crystal & symmetry & functional & width of the hyperbolic range of photon energy [eV] & chroma C* & lightness L* & redness a* & yellowness b* & least plasma energy over polarisations [eV] \\
\hline
NiHg2In2 & Pn-3m & DFT (r2SCAN) & 0.00 & 1 & 83 & 1 & 1 & 6.29 \\